Computed values

Task: estimate the r²SCAN+rVV10 result for C14H6Br2O2 (P-1).
Answer: E_f -0.06 eV per atom

Q: What does DFT (r2SCAN) give for Li2Mg3SnP4 (I-42m) (no spin)?
A: The E_f is -0.68 eV per atom.